Computed values

r²SCAN run on As2HfMn (P-3m1, No. 164) finished: formation energy = -0.83 eV per atom
GGA-PBEsol run on W, (001) plane strained biaxially by -3%, remaining dimensions unchanged finished: resistivity at 300 K = 4.2 μΩ cm [experiment: unstrained W (bcc, Im-3m): resistivity 5.6 μΩ cm]